When La2Nb25C27 (I4/mmm) (middle pair) is calculated with DFT (r2SCAN), the shortest La–La distance is 4.672 angstrom.